DFT results

formula & space group & case & theory & remark & result \\
\hline
triclinic C$_{10}$H$_6$Br$_2$AgI$_4$N$_2$ & P$\bar{1}$ & at 1 GPa & MS1 & doubtful: the average over energy may be far from the value at the Fermi level itself, and can even change the other way & D(E) averaged from about 0.4 eV below to about 0.4 eV above E$_F$ 0.113 states/eV per atom \\
tetragonal PtLa$_2$BaO$_5$(100) slab & P4/mbm & La termination above 2 O, from the bulk band edges & HSE06 hybrid DFT & The ionisation energy lies outside the usual range, so it may be wrong & surface EA -1.67 eV \\
cubic Ga$_7$InAs$_8$ & F$\bar{4}$3m & - & r2SCAN meta-GGA & - & gravimetric heat capacity (T = 300 K) 0.312 J g⁻¹ K⁻¹ \\
orthorhombic NiCoFeTa & Pmmm & - & r2SCAN meta-GGA & - & V$_{zz}$ at the Co nucleus 1.84 ×10²¹ V/m²; EFG asymmetry (Co) 0.25; magnitude of e²qQ/h at the Co site 18.7 MHz; highest ν$_{NQR}$(Co) 3.99 MHz; V$_{zz}$ at the Ni nucleus 1.43 ×10²¹ V/m²; EFG asymmetry (Ni) 0.75 \\
orthorhombic AlYC & Cmcm & electron transport & r2SCAN + spin-orbit coupling & The undoped crystal's own electrons and holes change the coefficient by 10 μV/K or more up to 10²¹ per cm³ at 300 K, up to 10²¹ at 600 K and up to 10²¹ at 900 K, and the second set's often at heavier doping and lower temperature too. Those values hang on the overlap, and on giving electrons and holes the same relaxation time. r2SCAN can close a real gap. HSE06 gives these bands no gap & Seebeck coefficient (1e+18 cm⁻³ doping, 300 K) -9 μV/K; Seebeck coefficient (1e+19 cm⁻³ doping, 300 K) -9 μV/K; Seebeck coefficient (1e+20 cm⁻³ doping, 300 K) -8 μV/K; Seebeck coefficient (1e+21 cm⁻³ doping, 300 K) -5 μV/K \\
VCr3Ni12 & P4/mmm & - & r2SCAN meta-GGA & - & net magnetization 0.51 T; spin polarization of the density of states at the Fermi level 87 % \\
orthorhombic Ni$_6$Mg$_6$La & Immm & - & r2SCAN meta-GGA & - & hyperbolic bandwidth 0.00 eV; average interband dielectric loss factor ε″ over the 800–2500 nm band 48 \\
cubic manganic fluoride (MnF$_3$) & Pm$\bar{3}$m & - & HSE06 hybrid DFT & - & calculated band gap 0.00 eV \\
tetragonal HfMnCu$_2$S$_4$ & I$\bar{4}$2m & - & PBEsol+DMFT & - & calculated band gap 1.84 eV \\
monoclinic TaSc$_5$C$_4$ & C2/m & - & r2SCAN+rVV10 & - & modulus of rigidity 101 GPa; elastic modulus 243 GPa \\
monoclinic NiCaKCl$_6$ & C2 & - & r2SCAN+U+rVV10 & - & electron effective mass m$_n$* (density of states) 14 m0; effective density of states for electrons at room temperature 1.4e+21 cm⁻³; gap to the next-higher conduction band in the same spin channel 1.71 eV; effective mass of holes 28 m0; effective hole mass for density of states calculations 16 m0; effective valence band density of states (300 K) 1.6e+21 cm⁻³ \\
monoclinic AlAgCsF$_6$ & C2 & on the lattice of RbAgAlF6 & SOGGA & - & D(E) averaged from about 0.2 eV below to about 0.2 eV above E$_F$ 0.701 states/eV per atom \\